Q: What does r2SCAN meta-GGA give for WSi (P213) (+4.5% uniaxial strain along [111])?
A: The volume is 14.7 A^3/atom.

Task: estimate the r2SCAN meta-GGA result for Fe5CoNi (Cm) (-4.5% biaxial strain in the (100) plane).
Answer: volume 11.2 A^3/atom

Task: estimate the r2SCAN meta-GGA result for Ta4Ir5P5 (I-4) (at 4 GPa).
Answer: volume 17.5 A^3/atom

Q: What does HSE06 hybrid DFT give for Sn2Pb3GeTe6 (P1)?
A: The volume is 33.1 A^3/atom.

Q: What does r2SCAN meta-GGA give for Hg5S2Se2Te (Imm2)?
A: The volume is 29.2 A^3/atom.

Task: estimate the PET-MAD-S 1.6 (machine-learned potential) result for Hf2WAl2Ga (C2/m).
Answer: volume 17.0 A^3/atom

Q: What does HSE06 hybrid DFT give for Au2ZnSiS2Se2 (C2)?
A: The volume is 22.6 A^3/atom.

Task: estimate the r2SCAN meta-GGA result for SrAu2Zn4 (P42/mnm).
Answer: volume 18.7 A^3/atom

Q: What does DFT (PBEsol) give for TiSiC2 (P-4m2) (+2% uniaxial strain along [001])?
A: The volume is 11.7 A^3/atom.

Task: estimate the r2SCAN meta-GGA result for Sr2EuPtO6 (P21/c).
Answer: volume 14.1 A^3/atom

Q: What does r²SCAN+U give for NbMo2O6 (P42nm)?
A: The volume is 11.8 A^3/atom.

Task: estimate the DFT (PBEsol) result for MnFeAu4Zn2 (P4/mmm).
Answer: volume 15.1 A^3/atom